r2SCAN gives Rh2Pt8Ag (C2/m, no. 12) an energy above hull of 33 meV/atom, a cohesive energy of 5.38 eV/atom, a states at Fermi level of 1.26 per eV per atom, an unenhanced Sommerfeld coefficient of 32.7 mJ/(mol K²), a density of 18.61 g/cm³ and a formation energy with spin-orbit coupling of 0.003 eV/atom.